orthorhombic CoBiO3 (Pnma, orthorhombic) by r2SCAN+U (remark: has imaginary modes; without LO-TO splitting) → highest Γ-point phonon frequency 601 1/cm
tetragonal ZnIr2Ge (P4/mmm, tetragonal) by PBEsol (remark: without LO-TO splitting) → highest Γ-point phonon frequency 252 1/cm
rhombohedral Mn3Mg4S6Se (R3m, rhombohedral) by SevenNet-0 (machine-learned potential) (remark: without LO-TO splitting) → highest Γ-point phonon frequency 332 1/cm
rhombohedral PtPdF6 (R-3, rhombohedral) by r2SCAN (remark: without LO-TO splitting) → highest Γ-point phonon frequency 536 1/cm
tetragonal AlZnCuNi (P4mm, tetragonal) by PBEsol (remark: without LO-TO splitting) → highest Γ-point phonon frequency 320 1/cm
tetragonal BiPb2Sr (P4/mmm, tetragonal), +0.8% biaxial strain in the (110) plane by r2SCAN (remark: without LO-TO splitting) → highest Γ-point phonon frequency 123 1/cm
rhombohedral TiCaO3 (R3c, rhombohedral) by r2SCAN (remark: without LO-TO splitting) → highest Γ-point phonon frequency 831 1/cm
TaPd2 (Immm), -2.25% uniaxial strain along [001], other dimensions held by PBEsol (remark: without LO-TO splitting) → highest Γ-point phonon frequency 226 1/cm